First-principles data

Crystal & Symmetry & System & Functional & Remark & Result & lab value \\
\hline
B$_{4}$O$_{11}$Sc$_{2}$Sr$_{2}$ & P$\bar{1}$, No. 2 & - & HSE06 & - & calculated band gap 6.52 eV & - \\
tetragonal scheelite BiO$_{4}$V & - & interstitial oxygen, growth conditions most conducive to defect formation & r2SCAN with HSE06 band edges & further charges may be stable & formation energy with Fermi level at valence band top (charge +2) 1.08 eV; formation energy with Fermi level at valence band top (charge +1) 1.89 eV; formation energy with Fermi level at valence band top (charge 0) 2.65 eV; formation energy with Fermi level at valence band top (charge -2) 5.82 eV & - \\
Y3Au2In2 & Cmmm & - & r²SCAN & - & states at the Fermi level per eV per atom of its element (Y 4d) 0.78; states at the Fermi level per eV per atom of its element (Au 5d) 0.061; states at the Fermi level per eV per atom of its element (In 5s) 0.030; states at the Fermi level per eV per atom of its element (In 5p) 0.38 & - \\
As$_{2}$Ge$_{2}$Se$_{5}$ & P$\bar{3}$m1, No. 164 & interstitial hydrogen atom & r2SCAN+rVV10, against HSE06's band edges & - & defect's deepest level, from the nearer band edge 0.19 eV; defect's donor level, below the conduction-band bottom 0.56 eV; defect's acceptor level, above the valence-band top 0.19 eV; formation energy of interstitial H⁺ at the valence-band top 0.69 eV & - \\
Ba$_{2}$LaNbO$_{6}$ & C2/m, No. 12 & - & r²SCAN & - & mean electronic relative permittivity 4.489; long-wavelength refractive index (mean over directions) 2.119 & - \\
orthorhombic YF3 & Pnma & at 600 K & r²SCAN & - & lattice thermal conductivity 2.4 W/(m K); isotopically pure lattice thermal conductivity 2.4 W/(m K); lattice thermal conductivity in 100 nm grains 2.2 W/(m K); lattice thermal diffusivity 0.73 mm²/s; isochoric heat capacity 3.32 MJ/(m³ K); heat capacity weighted anharmonic linewidth percent of frequency 5.8 & - \\
Li$_{6}$Np$_{2}$O$_{7}$ & P$\bar{1}$, No. 2 & - & r2SCAN+U & - & energy of formation -2.65 eV per atom & - \\
HP3-S$_{2}$Si & - & (110) biaxial strain, ε = -0.8% & PET-OMAD-S+D3(BJ) (machine-learned potential) & - & energy relative to the unstrained cell 0.550 meV/atom; mean in-plane stress, positive in tension -0.547 GPa & - \\
CoCsLaO$_{4}$ & P2$_{1}$/m, No. 11 & - & r2SCAN+U & - & electron mass (along b) 16 m_e; electron mass (along a) 16 m_e & - \\
AuF$_{6}$Sr & P$\bar{1}$, No. 2 & - & r²SCAN & - & elastic constant (C24) 4.5 GPa; elastic constant (C25) -8.3 GPa; elastic constant (C26) -1.5 GPa; elastic constant (C34) 15.5 GPa; elastic constant (C35) -8.6 GPa; elastic constant (C36) 1.3 GPa & - \\
CdF$_{3}$Na & R3c, No. 161 & - & r2SCAN shifted to the HSE06 gap & - & refractive index at long wavelengths 1.46; electronic permittivity 2.13; refractive index at 589 nm 1.47; birefringence at long wavelengths 0.006; birefringence at 589 nm 0.006; Abbe number 67 & - \\
IrRhCdAl & F-43m & - & LDA+SOC & - & bulk modulus 218 GPa & - \\
AlMn$_{2}$O$_{7}$Sr$_{2}$Y & Ima2, No. 46 & - & r2SCAN+U shifted to the HSE06 gap & - & refractive index at long wavelengths 1.90; electronic permittivity 3.62; refractive index at 589 nm 1.95; birefringence at long wavelengths 0.031; birefringence at 589 nm 0.034; onset of direct absorption at 1 per μm 3.47 eV & - \\
GaAl2N2As & Cm & - & LDA & doubtful: it includes the strain energy of another functional's geometry & energy of formation -0.94 eV per atom & - \\
BSe$_{3}$Sn & P1, No. 1 & at T = 600 K & r2SCAN+rVV10 & - & lattice thermal conductivity 0.62 W/(m K); isotopically pure lattice thermal conductivity 0.63 W/(m K); lattice thermal conductivity in 100 nm grains 0.52 W/(m K); lattice thermal diffusivity 0.38 mm²/s; isochoric heat capacity 1.62 MJ/(m³ K); heat capacity weighted anharmonic linewidth percent of frequency 6.3 & - \\
Ca$_{3}$In$_{2}$Zn$_{9}$ & Immm, No. 71 & - & r²SCAN & - & interband ε2 (3 eV) 11; interband ε2 (5 eV) 4.3 & - \\
InCl3 & C2/m & at 300 K & r2SCAN+rVV10 & - & median free path (heat carriers) 24 nm; median speed (heat carriers) 1.8 km/s; median lifetime (heat carriers) 12 ps & - \\
AgAuO$_{6}$Pb$_{4}$ & Cmcm, No. 63 & at p = 20 GPa & PBEsol & - & volume 13.6 Å³ per atom & - \\
N$_{8}$Sc$_{4}$Ta$_{3}$Ti & R$\bar{3}$m, No. 166 & - & r²SCAN & - & quadrupole coupling size (Ta) 283 MHz; highest NQR line (Ta) 55.4 MHz & - \\
BaAu2SnSe3S & P1 & electrons & r2SCAN + spin-orbit coupling & The undoped crystal's own electrons and holes change the coefficient by 10 μV/K or more up to 10¹⁸ per cm³ at 900 K, and the second set's often at heavier doping and lower temperature too. Those values hang on the gap, and on giving electrons and holes the same relaxation time. r2SCAN usually makes a gap too narrow. HSE06 gives these bands a gap of 1.29 eV & Seebeck coefficient at 600 K (doping 1e+18 per cm³) -554 μV/K; Seebeck coefficient at 600 K (doping 1e+19 per cm³) -360 μV/K; Seebeck coefficient at 600 K (doping 1e+20 per cm³) -195 μV/K; Seebeck coefficient at 600 K (doping 1e+21 per cm³) -86 μV/K & - \\
S & P21/c & - & HSE06+D3 & - & lattice constant a 10.80 Å; lattice constant b 7.473 Å; lattice constant c 16.26 Å; density 1.898 g/cm³; mean distance to the nearest neighbour 2.034 Å; β of the conventional cell 129.7 ° & S (S8 molecular solid, Fddd): density = 2.07 g/cm³ (298 K) \\
Se$_{43}$As$_{32}$Te$_{25}$ glass & - & - & r²SCAN & a learned potential made the glass & static dielectric constant 21.091 & - \\
C$_{8}$H$_{9}$NO$_{5}$S & P$\bar{1}$, No. 2 & - & r2SCAN+rVV10 & - & mean Bader charge (C) 0.53 e; mean Bader charge (H) 0.34 e; mean Bader charge (O) -1.24 e; mean Bader charge (N) -1.34 e; mean Bader charge (S) 0.26 e & - \\
NiRuSc & Imma, No. 74 & (001) surface plane, nonmagnetic calculation & r²SCAN & - & work function 3.81 eV & - \\
O$_{6}$RuSr$_{2}$Ta & Fm$\bar{3}$m, No. 225 & - & r²SCAN & - & reflectance (450 nm) 29 %; reflectance (550 nm) 18 %; reflectance (633 nm) 15 %; reflectance (650 nm) 15 % & - \\
Zn2BeWN4 & Pmn21 & - & r²SCAN & - & distance to the next valence band 0.00 eV & - \\
O1-NiO$_{2}$ & - & at T = 600 K & r2SCAN+U+rVV10 & - & median speed (heat carriers along the worst direction) 1.5 km/s; median lifetime (heat carriers along the worst direction) 18 ps & - \\
Li$_{3}$Sb$_{2}$Sm & P$\bar{3}$m1, No. 164 & - & r²SCAN & - & nearest neighbours (Li–Sb) 2.74 Å; nearest neighbours (Li–Li) 2.84 Å; nearest neighbours (Sm–Sb) 3.21 Å & - \\
O$_{4}$SrTlV & P2$_{1}$2$_{1}$2$_{1}$, No. 19 & at T = 300 K & r²SCAN & - & frequency below which heat is carried in 100 nm grains (50%) 37 cm-1; frequency below which heat is carried in 100 nm grains (90%) 335 cm-1 & - \\
Cd$_{0.5}$Zn$_{0.5}$S/Ge heterojunction, (110) orientation, at the in-plane lattice constant of Ge & - & - & HSE06 + spin-orbit coupling & this method failed a lab check: barrier for electrons & electron barrier from the first layer into the second 0.208 eV & - \\
ordered Ge$_{0.5}$Si$_{0.5}$ & P$\bar{6}$m2, No. 187 & at T = 600 K & r²SCAN & - & median free path (heat carriers) 310 nm; median speed (heat carriers) 3.4 km/s; median lifetime (heat carriers) 83 ps & - \\
Cu$_{2}$Se$_{4}$W & P$\bar{4}$2m, No. 111 & - & r2SCAN+rVV10 & - & shear modulus 17.1 GPa; Young's modulus 42.4 GPa; Poisson ratio 0.24; density 6.22 g/cm³; hydrostatic bulk modulus 23.0 GPa; universal anisotropy index 2.5 & - \\